Cu3Si (space group I4/mmm), (001) surface, ending in half a plane of CuSi over 2 Cu by r²SCAN → direction-averaged surface stress (tensile positive) 1.0 N/m